Simulation summary

At the DFT (r2SCAN) level, a sheet of Sc2SSeTe shows a theoretical band gap of 1.42 eV. According to r²SCAN+rVV10, RbIBr$_{2}$ [Pnma] has a bulk modulus of 14 GPa. At the DFT (PBE) level, InN [F-43m] (+3% biaxial strain in the (111) plane, other dimensions held) shows a lowest optical phonon frequency at Γ (imaginary shown as negative) of 390.1 cm-1. At the GW (G0W0 from PBE) level, rocksalt SrO [Fm-3m] ((001) biaxial strain, ε = -1%) shows a theoretical band gap of 4.89 eV. When unstrained SrO (Fm-3m) is measured, the band gap is 5.8 eV. At the DFT (r2SCAN) level, CsK$_{2}$Au$_{3}$Sb$_{2}$ [R-3m] shows an ε$_{inf}$ of 8.92. According to DFT (r2SCAN), NiF$_{3}$ [R-3] has a volumetric mass density of 4.52 g/cc, an energy relative to competing phases of -109 meV atom⁻¹ and a cohesive energy of 3.77 eV/atom. According to DFT (r2SCAN), FeNi$_{3}$Al$_{2}$Si$_{2}$ [P2$_{1}$] has a net magnetic moment μ of 0.00 μB/atom. According to DFT (r2SCAN), PtBeSi [P4/nmm] has a volumetric mass density of 8.99 g/cc, a cohesive energy of 5.11 eV/atom and a DOS at the Fermi level of 0.375 per eV per atom.